1. hexagonal Zr6CoAlGa in P-6: MACE-MPA-0 (machine-learned potential) unit cell volume 179.0 Å³, number of formula units Z 1
2. BaPbSn2O6 in Amm2: PET-OMat-S (machine-learned potential) volume of the conventional unit cell (Z = 2) 290.4 Å³, volume per atom 14.52 Å³
3. zinc-blende calcium oxide: r²SCAN unit cell volume 143.2 Å³, number of formula units Z 4
4. tetragonal PbMoSe4 in I4_1/a: r²SCAN cell volume (24 atoms) 702.3 Å³
5. zircon-type yttrium arsenate: B3LYP cell volume V (Z = 4) 321.8 Å³, volume per atom 13.41 Å³
6. trigonal CdGeIn2O5 in P3m1: rev-vdW-DF2 unit cell volume (Z = 1) 122.2 Å³
7. Mo2IrO6 in P-3m1: GGA-PBEsol (remark: not the ground state) unit-cell volume (Z = 1) 87.85 Å³, volume per atom 9.762 Å³
8. orthorhombic Ge3Sn in Cmmm: r²SCAN unit cell volume 171.9 Å³, number of formula units Z 2